Calculated properties

We ran r²SCAN + SOC on p-type conduction in orthorhombic Ag2AuPS4 (space group Fmm2) and found that its thermoelectric power at 600 K and a carrier density of 1e+18 cm⁻³ is 648 uV/K, its thermoelectric power at 600 K and a carrier density of 1e+19 cm⁻³ is 451 uV/K, its thermoelectric power at 600 K and a carrier density of 1e+20 cm⁻³ is 264 uV/K and its thermoelectric power at 600 K and a carrier density of 1e+21 cm⁻³ is 126 uV/K.
When p-type conduction in monoclinic CuGa(SO4)2 (space group C2/m) is calculated with HSE06 + SOC (remark: The holes are so heavy that they may hop rather than move in bands, which the calculation assumes), the thermoelectric power at 300 K and a carrier density of 1e+18 cm⁻³ is 799 uV/K, the thermoelectric power at 300 K and a carrier density of 1e+19 cm⁻³ is 601 uV/K, the thermoelectric power at 300 K and a carrier density of 1e+20 cm⁻³ is 402 uV/K and the thermoelectric power at 300 K and a carrier density of 1e+21 cm⁻³ is 202 uV/K.
We ran r²SCAN+rVV10 on triclinic C13H4O2S5 (space group P-1) and found that its ΔE_hull is 307 meV per atom, its cohesive energy per atom is 5.40 eV/atom and its crystallographic density Dx is 1.88 g/cm^3.
We ran r²SCAN on a VIr contact to 3C-SiC(001) and found that its γ_int is 1.67 J/m².
We ran GGA-PBEsol on monoclinic Li2CaCd2Te4 (space group C2/m) and found that its conduction-band effective mass is 0.19 m0.
When rhombohedral CdGa4As4Se (space group R3m) (at a temperature of 600 K) is calculated with r²SCAN, the a-axis phonon thermal conductivity κph is 6.3 W m-1 K-1, the lattice contribution to the b-axis thermal conductivity is 6.3 W m-1 K-1 and the LTC along the c-axis is 2.4 W m-1 K-1.
We ran r²SCAN on H interstitial migration in ordered zinc-blende Si0.5Ge0.5 (1+ charge state) and found that its 3D migration energy barrier Em is 0.63 eV.
We ran r²SCAN on a tetragonal Ag2MgGeO4(001) slab (space group I-4) (terminated by a half-occupied layer of AgMg over 2 O) and found that its average surface formation energy is 1.29 J/m², its energy of occupied surface states above the valence band maximum is 0.58 eV and its isotropic part of the mean tensile surface stress is -1.4 N/m.
We ran r²SCAN, from the Fermi surface on monoclinic Fe3Al8 (space group C2/c) and found that its ⟨ωp⟩ is 1.45 eV.
We ran r²SCAN+rVV10 on tetragonal ordered AlAs0.8P0.2 (space group I-4m2) and found that its net magnetic moment μ is 0.00 Bohr magnetons per atom.
When monoclinic Na7Co2O6 (space group Cc) is calculated with r²SCAN+U, the elastic modulus c46 is -3.5 GPa.
We ran DD-RSH-CAM on interstitial S in RbNaS (space group P4/nmm) and found that its transition level ε(+2/0) measured from the VBM is 1.01 eV, its transition level ε(+2/0) measured down from the CBM is 3.76 eV, its transition level ε(0/-2) measured from the VBM is 4.23 eV and its transition level ε(0/-2) measured down from the CBM is 0.53 eV.
We ran r²SCAN on tetragonal Y2RuIr (space group P4/mmm) and found that its real part of the relative permittivity at 633 nm is -3.6 and its imaginary dielectric function ε2(633 nm) is 9.4.
We ran PBEsol+DMFT on Y2Fe3Al (space group R-3m) and found that its largest screened d-shell local moment in the paramagnetic phase is 1.216 Bohr magnetons and its largest equal-time local magnetic moment of any d shell is 2.105 Bohr magnetons.
When monoclinic Zn3Fe2(SeO3)6 (space group P2_1/c) is calculated with r²SCAN+U, the maximum spin moment within an atomic sphere is 3.97 Bohr magnetons, the splitting between spin-up and spin-down bands averaged over the top 1 eV of filled states is 0.014 eV, the avg. spin splitting (CBM to CBM + 1 eV) is 0.004 eV and the stabilization energy of the best altermagnetic state over the best competing magnetic state is -0.1 meV per magnetic atom.
When monoclinic Ti3W (space group P2_1/m) is calculated with r²SCAN, the density of states at the Fermi level with spin-orbit coupling is 1.43 per eV per atom and the cohesive energy including spin-orbit coupling is 5.34 eV/atom.
When orthorhombic Mn2CoPt5 (space group Pbam) is calculated with r²SCAN, the per-atom electron population of the occupied Mn(3d) states is 5.5, the centroid of the occupied Mn 3d PDOS (EF = 0) is -2.91 eV, the per-atom electron population of the occupied Co(3d) states is 7.6, the centroid of the occupied Co 3d PDOS (EF = 0) is -2.58 eV, the per-atom electron population of the occupied Pt(5d) states is 9.0 and the centroid of the occupied Pt 5d PDOS (EF = 0) is -3.49 eV.
When cubic MnRh5Se8 (space group F-43m) is calculated with r²SCAN, the EFG Vzz (Mn) is 0.00 ×10²¹ V/m².
When Ni2ZnGa (space group P4/mmm) is calculated with r²SCAN, the orbital-resolved DOS at EF for Ni 3d (eV⁻¹ per Ni atom) is 0.66, the orbital-resolved DOS at EF for Zn 3d (eV⁻¹ per Zn atom) is 0.012, the orbital-resolved DOS at EF for Ga 4s (eV⁻¹ per Ga atom) is 0.056 and the orbital-resolved DOS at EF for Ga 4p (eV⁻¹ per Ga atom) is 0.35.
We ran r²SCAN on orthorhombic MnGaSi (space group Cmmm) and found that its crystallographic density Dx is 5.93 g/cm^3, its energy relative to competing phases is 93 meV per atom, its cohesive energy per atom is 3.71 eV/atom and its total DOS at the Fermi energy is 0.19 per eV per atom.
When tetragonal Ti2SiAs3 (space group P-4m2) is calculated with r²SCAN, the heat of formation is -0.67 eV/atom.
When trigonal Sr4Rh2ZrO9 (space group P321) is calculated with r²SCAN, the V/N is 13.8 Å³/atom.
We ran r²SCAN+rVV10 on triclinic ZnIn2SnCl6 (space group P1) and found that its ΔE_hull is 58 meV per atom, its cohesive energy per atom is 2.99 eV/atom, its crystallographic density Dx is 3.68 g/cm^3 and its formation energy per atom including spin-orbit coupling is -1.154 eV/atom.
When Co-B-P-Fe metallic glass (26 at.% B, 9 at.% P and 6 at.% Fe, balance Co) is calculated with r²SCAN (remark: a learned potential made the glass), the dens. is 7.681 g/cm^3, the average coordination number Z is 11.645, the avg. bond length is 2.354 Å and the formation energy is -0.087 eV/atom.